Computed values

Fe(SeO4)F (space group C2/c) by r2SCAN+U → magnetic moment 0.00 μB per formula unit
K2Cu3Ge5O14 (space group P-1) by r2SCAN+U → magnetic moment 0.00 μB per formula unit
BaAgHg (space group P-6m2) by r2SCAN → magnetic moment 0.00 μB per formula unit
MoF4 (space group P42/mnm) by r2SCAN+U+rVV10 → magnetic moment 0.00 μB per formula unit